Simulation summary

At the DFT (PBEsol) level, Ba₂PbS₃ (space group P-3m1) (ordered P3m1 structure with 17% unlike-atom pairs) shows a configurational energy relative to the ordered P-3m1 structure containing 33% unlike pairs of 0.633 meV per atom.